Simulation summary

When LaAuSi (P6<sub>3</sub>/mmc) is calculated with DFT (PBEsol) (remark: without LO-TO splitting), the top zone-centre optical mode is 289 cm^-1.

When V<sub>3</sub>W<sub>3</sub>B<sub>8</sub> (Pmm2) is calculated with DFT (r2SCAN), the free-carrier plasma frequency is 4.19 eV, the rms band velocity at the Fermi level is 4.48 ×10⁵ m/s, the ρ<sub>0</sub> × λ is 13.8 ×10⁻¹⁶ Ω m², the ħω_p,min is 4.15 eV, the largest principal plasma frequency is 4.22 eV and the ρ<sub>0λ</sub> along the best axis is 13.2 ×10⁻¹⁶ Ω m².

When La2NiRhSn4 (Amm2) is calculated with DFT (r2SCAN), the electronic DOS at the Fermi energy is 0.46 per eV per atom.

We ran hybrid DFT (HSE06) on La3Ag3As4 (I-43d) and found that its calculated minimum vertical gap between the valence and conduction bands is 1.26 eV.

When KPb<sub>2</sub>PuBr<sub>8</sub> (P2/m) is calculated with r2SCAN+U, the depth of the opposite-spin VBM below the overall VBM is 0.41 eV and the opposite-spin CBM relative to the overall CBM is 1.13 eV.

When Pr<sub>2</sub>O<sub>2</sub>S (P-3m1) is calculated with r2SCAN shifted to the HSE06 gap (remark: 4f levels left out), the lowest photon energy with direct absorption coefficient α<sub>dir</sub> ≥ 1 μm⁻¹ is 4.74 eV, the calculated absorption threshold measured from the band-gap energy is 0.82 eV, the lowest photon energy with direct absorption coefficient α<sub>dir</sub> ≥ 10 μm⁻¹ is 5.04 eV, the linear absorption coefficient (direct transitions, 589 nm) is 0.00 per μm and the ideal solar cell efficiency η (thickness L = 0.5 μm, direct absorption) is 0.0 %.

When LaCuTe2 (R-3m) is calculated with r2SCAN+rVV10, the density is 4.72 g cm⁻³, the ΔE vs. competing phases is 325 meV per atom and the atomization energy per atom is 4.23 eV atom⁻¹.

When Tl<sub>3</sub>PaPu<sub>3</sub>S<sub>8</sub> (R-3m) is calculated with r2SCAN+rVV10, the hole effective mass in the ab plane is 8.3 mₑ.

We ran DFT (r2SCAN) on RbEuPO<sub>4</sub> (Pnma) and found that its mean Bader atomic volume of rubidium is 21.4 Å³, its mean Bader atomic volume of europium is 18.7 Å³, its mean Bader atomic volume of phosphorus is 2.8 Å³ and its mean Bader atomic volume of oxygen is 15.0 Å³.

We ran DFT (r2SCAN) on ZnAlAsS (R3m) and found that its frequency of the strongest IR mode is 382 cm^-1, its maximum IR mode intensity is 522 km/mol, its total IR intensity is 1384 km/mol and its frequency of the highest polar LO mode is 454 cm^-1.

When C16H16BLiO20 (I-4) is calculated with r2SCAN+rVV10, the bulk-to-shear modulus ratio is 1.70, the longitudinal acoustic velocity is 3.56 km s⁻¹, the transverse elastic wave velocity v<sub>t</sub> is 2.04 km s⁻¹, the v<sub>m</sub> is 2.27 km s⁻¹, the Debye characteristic temperature is 315 K and the κ<sub>ph</sub>,min is 0.92 W/mK.

We ran DFT (r2SCAN) on FeCo<sub>5</sub>Li<sub>2</sub> (I4/mmm) (-2.4% [100] uniaxial strain, lateral dimensions fixed) and found that its net magnetization is 1.35 μ_B/atom.

We ran r2SCAN+D3(BJ)-ATM on LiGaSe2 (I-42d) and found that its lowest ω<sub>opt</sub>(Γ) (< 0 if imaginary) is 75.34 cm^-1, its mean electronic dielectric constant ε<sub>∞</sub> is 5.353, its orientationally averaged refractive index in the long-wavelength limit is 2.314 and its optical birefringence (extraordinary minus ordinary) is 0.081.

We ran DFT (r2SCAN) on Zn<sub>3</sub>BeSe<sub>4</sub> (I-42m) and found that its phonon cut-off frequency ν<sub>max</sub> is 487 cm^-1, its highest zone-centre LO frequency is 487 cm^-1, its ⟨ω<sub>ph</sub>⟩ is 193 cm^-1, its equivalent Debye temperature for the first phonon frequency moment is 371 K, its widest phononic band gap is 201 cm^-1 and its zero-point energy is 36.0 meV per atom.

We ran r2SCAN+U+rVV10 on Rb2NiI5 (I4mm) and found that its current spin polarization is 99 %.

We ran r2SCAN+rVV10 on AlSe (R3m) and found that its ΔE<sub>hull</sub> is 11 meV per atom, its atomization energy per atom is 4.04 eV atom⁻¹ and its density is 3.52 g cm⁻³.